First-principles data

DyCo3B2 (P6/mmm) was studied in PBE, where its unit cell volume (6 atoms) equals 65.16 Å³.
LaIr₅Al₂ (I4/mmm, #139) was studied in PBEsol, where its cell volume V (16 atoms) equals 245.3 Å³.
Within r2SCAN+rVV10, Cu2HfTe3 (P21/m) is found to have a unit cell volume (12 atoms) of 307.9 Å³.
Within PBE, Cd₂ZnTe₃ (I-4m2, #119) is found to have a volume of the unit cell (Z = 2) of 407.1 Å³.
SnHfO3 (R-3) was studied in rev-vdW-DF2, where its volume of the unit cell (hexagonal axes) equals 517.3 Å³ and its number of atoms in the cell equals 30.
Within SevenNet-0 (machine-learned potential), Th₂AsPTe₂ (P-4m2, #115) is found to have a unit-cell volume (6 atoms) of 162.1 Å³.
Within r²SCAN, Be₁₃C₅N₂ (Pnma, #62) is found to have a unit cell volume of 544.0 Å³, a number of formula units Z of 4 and a volume per atom of 6.800 Å³.
In4AsN3 (P-43m) was studied in GFN1-xTB (tight binding), where its cell volume V (8 atoms) equals 155.4 Å³.
Sc₃Ga (P6₃/mmc, #194) was studied in r²SCAN, where its unit cell volume (Z = 2) equals 168.4 Å³.
Hf₆CO₂ (P-31m, #162) was studied in PBEsol, where its cell volume V equals 137.2 Å³, its number of atoms in the cell equals 9 and its volume per atom equals 15.25 Å³.
Within PET-OMat-S (machine-learned potential), CdHgTeS (Cc) is found to have a unit cell volume (16 atoms) of 499.9 Å³.
Pt5SnSb (P4/mmm) was studied in r²SCAN, where its cell volume (7 atoms) equals 123.2 Å³.